Computed values

formula, symmetry, theory, result, expt.
Ru₂ZrIn, Fm3̄m, r²SCAN, formation energy relative to the convex hull 24 meV per atom; cohesive energy of the solid 5.62 eV per atom; DOS at the Fermi level 0.98 per eV per atom; Sommerfeld parameter γ from the bare DOS at E_F 9.20 mJ/(mol K²); volumetric mass density 10.1 g/cc, -
PuPdPH, P-6m2, r²SCAN, formation energy relative to the convex hull 0.0 meV per atom; cohesive energy of the solid 4.17 eV per atom; DOS at the Fermi level 0.75 per eV per atom; Sommerfeld parameter γ from the bare DOS at E_F 7.08 mJ/(mol K²); volumetric mass density 10.56 g/cc; formation energy per atom including spin-orbit coupling -0.896 eV per atom, -
Cu₂AuGaTe₄, I4̄2m, r2SCAN+rVV10, formation energy relative to the convex hull 46 meV per atom; cohesive energy of the solid 3.29 eV per atom; DOS at the Fermi level 0.60 per eV per atom; Sommerfeld parameter γ from the bare DOS at E_F 11.20 mJ/(mol K²); volumetric mass density 6.99 g/cc; formation energy per atom including spin-orbit coupling -0.150 eV per atom, -
Hf₂Cr₄Zn₃C₃, C2/c, r²SCAN, formation energy relative to the convex hull 68 meV per atom; cohesive energy of the solid 4.83 eV per atom; DOS at the Fermi level 0.40 per eV per atom; Sommerfeld parameter γ from the bare DOS at E_F 11.3 mJ/(mol K²); volumetric mass density 8.86 g/cc; formation energy per atom including spin-orbit coupling -0.337 eV per atom, -
Sc₄FeAu₃, P4/mmm, r²SCAN, formation energy relative to the convex hull 75 meV per atom; cohesive energy of the solid 4.51 eV per atom; DOS at the Fermi level 0.82 per eV per atom; Sommerfeld parameter γ from the bare DOS at E_F 15.52 mJ/(mol K²); volumetric mass density 9.19 g/cc; formation energy per atom including spin-orbit coupling -0.654 eV per atom, -
Ti₉Co₂Ru₁₈B₈, P4/mbm, r²SCAN, formation energy relative to the convex hull 24 meV per atom; cohesive energy of the solid 6.38 eV per atom; DOS at the Fermi level 0.34 per eV per atom; Sommerfeld parameter γ from the bare DOS at E_F 30.0 mJ/(mol K²); volumetric mass density 8.94 g/cc, -
Sc2Ir12P7, P-6, r²SCAN, formation energy relative to the convex hull 60 meV per atom; cohesive energy of the solid 6.26 eV per atom; DOS at the Fermi level 0.46 per eV per atom; Sommerfeld parameter γ from the bare DOS at E_F 22.9 mJ/(mol K²); volumetric mass density 14.2 g/cc; formation energy per atom including spin-orbit coupling -0.646 eV per atom, -
Y2Fe2Si2B, C2/m, r²SCAN, formation energy relative to the convex hull 46 meV per atom; cohesive energy of the solid 5.30 eV per atom; DOS at the Fermi level 0.34 per eV per atom; Sommerfeld parameter γ from the bare DOS at E_F 5.60 mJ/(mol K²); volumetric mass density 5.28 g/cc, -
LaPdZn, P6₃/mmc, r²SCAN, formation energy relative to the convex hull 15 meV per atom; cohesive energy of the solid 3.88 eV per atom; DOS at the Fermi level 0.61 per eV per atom; Sommerfeld parameter γ from the bare DOS at E_F 4.32 mJ/(mol K²); volumetric mass density 7.64 g/cc, -
V4Mn2Ge3C3, C2/c, r²SCAN, formation energy relative to the convex hull 85 meV per atom; cohesive energy of the solid 5.33 eV per atom; DOS at the Fermi level 0.51 per eV per atom; Sommerfeld parameter γ from the bare DOS at E_F 14.5 mJ/(mol K²); volumetric mass density 6.65 g/cc, -
V₂WMn₃, P4/mmm, r²SCAN, formation energy relative to the convex hull 105 meV per atom; cohesive energy of the solid 4.55 eV per atom; DOS at the Fermi level 0.69 per eV per atom; Sommerfeld parameter γ from the bare DOS at E_F 9.78 mJ/(mol K²); volumetric mass density 9.35 g/cc; formation energy per atom including spin-orbit coupling -0.051 eV per atom, -
Pd₄Au₂Sn, P1, r²SCAN, formation energy relative to the convex hull 47 meV per atom; cohesive energy of the solid 4.07 eV per atom; DOS at the Fermi level 0.32 per eV per atom; Sommerfeld parameter γ from the bare DOS at E_F 5.18 mJ/(mol K²); volumetric mass density 13.58 g/cc; formation energy per atom including spin-orbit coupling -0.284 eV per atom, -
BaAu3Sn, P4/nmm, r²SCAN, formation energy relative to the convex hull 13 meV per atom; cohesive energy of the solid 3.70 eV per atom; DOS at the Fermi level 0.47 per eV per atom; Sommerfeld parameter γ from the bare DOS at E_F 5.55 mJ/(mol K²); volumetric mass density 10.93 g/cc; formation energy per atom including spin-orbit coupling -0.576 eV per atom, -
AgSnBi, R-3m, r2SCAN+rVV10, formation energy relative to the convex hull 91 meV per atom; cohesive energy of the solid 2.97 eV per atom; DOS at the Fermi level 0.26 per eV per atom; Sommerfeld parameter γ from the bare DOS at E_F 1.80 mJ/(mol K²); volumetric mass density 8.44 g/cc; formation energy per atom including spin-orbit coupling 0.106 eV per atom, -
Y₂RuSi₂, P4/mbm, r²SCAN, formation energy relative to the convex hull 110 meV per atom; cohesive energy of the solid 5.59 eV per atom; DOS at the Fermi level 0.45 per eV per atom; Sommerfeld parameter γ from the bare DOS at E_F 5.25 mJ/(mol K²); volumetric mass density 5.82 g/cc, -
Cu₃NiCr₈Se₁₆, R3m, r²SCAN, formation energy relative to the convex hull 1 meV per atom; cohesive energy of the solid 3.73 eV per atom; DOS at the Fermi level 0.32 per eV per atom; Sommerfeld parameter γ from the bare DOS at E_F 21.6 mJ/(mol K²); volumetric mass density 5.75 g/cc, -
BaFe₄As₁₂, Im3̄, r²SCAN, formation energy relative to the convex hull 27 meV per atom; cohesive energy of the solid 3.50 eV per atom; DOS at the Fermi level 0.04 per eV per atom; Sommerfeld parameter γ from the bare DOS at E_F 1.7 mJ/(mol K²); volumetric mass density 7.07 g/cc, Sommerfeld coefficient 62 mJ/(mol K²) (filled skutterudite)
TiNiP2, Pnma, r²SCAN, formation energy relative to the convex hull 60 meV per atom; cohesive energy of the solid 4.89 eV per atom; DOS at the Fermi level 0.42 per eV per atom; Sommerfeld parameter γ from the bare DOS at E_F 3.96 mJ/(mol K²); volumetric mass density 5.29 g/cc, -
Ta4Nb5Pd, P4/mmm, r²SCAN, formation energy relative to the convex hull 53 meV per atom; cohesive energy of the solid 6.85 eV per atom; DOS at the Fermi level 1.07 per eV per atom; Sommerfeld parameter γ from the bare DOS at E_F 25.3 mJ/(mol K²); volumetric mass density 12.12 g/cc; formation energy per atom including spin-orbit coupling -0.047 eV per atom, -
SrCaCuAu, Amm2, r²SCAN, formation energy relative to the convex hull 40 meV per atom; cohesive energy of the solid 3.25 eV per atom; DOS at the Fermi level 0.59 per eV per atom; Sommerfeld parameter γ from the bare DOS at E_F 5.52 mJ/(mol K²); volumetric mass density 6.04 g/cc; formation energy per atom including spin-orbit coupling -0.462 eV per atom, -
PdGa₂, Fm3̄m, r²SCAN, formation energy relative to the convex hull 20 meV per atom; cohesive energy of the solid 3.70 eV per atom; DOS at the Fermi level 0.35 per eV per atom; Sommerfeld parameter γ from the bare DOS at E_F 2.49 mJ/(mol K²); volumetric mass density 7.87 g/cc, -
Zr₃Rh₄P₄, Immm, r²SCAN, formation energy relative to the convex hull 93 meV per atom; cohesive energy of the solid 5.95 eV per atom; DOS at the Fermi level 0.41 per eV per atom; Sommerfeld parameter γ from the bare DOS at E_F 10.7 mJ/(mol K²); volumetric mass density 8.07 g/cc, -
Fe₆GaSi, P4/mmm, r²SCAN, formation energy relative to the convex hull 35 meV per atom; cohesive energy of the solid 4.57 eV per atom; DOS at the Fermi level 0.59 per eV per atom; Sommerfeld parameter γ from the bare DOS at E_F 11.04 mJ/(mol K²); volumetric mass density 7.65 g/cc, -
Ba₃Zn₂Sb₄, C2/m, r2SCAN+rVV10, formation energy relative to the convex hull 97 meV per atom; cohesive energy of the solid 3.20 eV per atom; DOS at the Fermi level 0.29 per eV per atom; Sommerfeld parameter γ from the bare DOS at E_F 6.12 mJ/(mol K²); volumetric mass density 5.98 g/cc; formation energy per atom including spin-orbit coupling -0.842 eV per atom, -